1. Ga4Ag2Sc3 in C2/m, No. 12, (110) facet, thickness t = 11.8 Å: HISS work function 3.62 eV
2. Ta6C3N in R3, No. 146, (10-10) facet, outermost layer Ta4C2N (out of Ta6C3N), subsurface Ta6C3N: r²SCAN work function 3.88 eV
3. RhRuTi2 in Fm-3m, No. 225, (331) facet: PBEsol work function 4.16 eV
4. MnW3B4 in Pmm2, No. 25, (100) facet, outermost layer W2B2, subsurface WMnB2: r²SCAN work function 4.44 eV
5. GaCr2V3 in P4/mmm, No. 123, (100) facet, outermost layer 3 V, subsurface Cr2Ga: r²SCAN work function 3.68 eV
6. InLa, (110) slab, ~14 Å thick, outermost In replaced by Ga: PBEsol work function 3.08 eV
7. V5S4 in I4/m, No. 87, (101) facet, thickness t = 5.9 Å: PBEsol work function 3.84 eV
8. PbCuYb in P63/mmc, No. 194, (10-10) facet, outermost layer half a layer of Yb, subsurface CuPb: r²SCAN work function 2.88 eV
9. WKO3 in Pm-3m, No. 221, (110) facet: r²SCAN work function 3.54 eV
10. Mn3Si in Fm-3m, (111) surface, ending in Mn over Si: r²SCAN work function 2.75 eV
11. PtSrSi in P213, No. 198, (210) facet: r2SCAN+rVV10 work function 3.61 eV
12. Al4AuCaGe2 in R-3m, No. 166, (10-11) facet, outermost layer Ca, subsurface Al: r²SCAN work function 3.20 eV
13. ZnCa3Sr in Cm, No. 8, (010) facet, thickness t = 8.2 Å: AM05 work function 1.28 eV
14. GdB12 in Fm-3m, (110) surface, ending in GdB2 over 5 B: r²SCAN work function 3.43 eV
15. Rh3VTi4 in I4/mmm, No. 139, (101) facet, outermost layer half a layer of V, subsurface Ti: r²SCAN work function 3.64 eV
16. L12 InPt3, (110) facet, outermost layer PtIn, subsurface 2 Pt: r²SCAN work function 4.57 eV
17. CeN in Fm-3m, No. 225, (111) facet, outermost layer N, subsurface Ce: r²SCAN work function 4.49 eV
18. HgGeTe in P3m1, (01-11) surface, ending in HgGe over Te: r2SCAN+rVV10 work function 4.32 eV
19. Er4WN4 in P4/nmm, (001) surface: r²SCAN work function 2.63 eV
20. Ga3Ca5 in I4/mcm, No. 140, (101) facet, outermost layer Ca, subsurface Ga, Ca, Ga, Ca and Ca: r²SCAN work function 2.84 eV
21. Sc3AsSe2 in C2/m, No. 12, (010) facet, thickness t = 5.7 Å: vdW-DF2 work function 3.91 eV
22. Nb4WMo3 in P4/mmm, (001) surface, ending in Nb over W: r²SCAN work function 3.88 eV
23. Cu2C3S3 in P-1, No. 2, (100) facet, outermost layer Cu, subsurface S: r²SCAN work function 5.07 eV
24. Co3Hf2Si4 in Pbcn, No. 60, (100) facet, outermost layer half a layer of Co, subsurface Si: r²SCAN work function 4.25 eV
25. InSc2 in P63/mmc, No. 194, (0001) facet, outermost layer Sc, subsurface ScIn: r²SCAN work function 2.69 eV
26. Pd3Mn2 in I4/mmm, No. 139, (001) facet: r²SCAN work function 4.60 eV
27. In3Se2 in Fdd2, (111) surface, ending in In over In and Se: r2SCAN+rVV10 work function 4.21 eV
28. Ga4Pt4Rb in I4/m, No. 87, (110) facet: r²SCAN work function 2.66 eV
29. SnZnO3, two-dimensional crystal, bilayer, parallel stacking, O over O: rev-vdW-DF2 (remark: doubtful) work function 5.69 eV
30. AgCu7 in Cmmm, No. 65, (010) facet, outermost layer half a layer of CuAg, subsurface 2 Cu: r²SCAN work function 4.35 eV
31. MnGa2 in P4/mmm, (110) surface: r²SCAN work function 3.86 eV
32. AuScGe in P63mc, No. 186, (10-10) facet, outermost layer half a layer of Sc, subsurface AuGe: r²SCAN work function 2.89 eV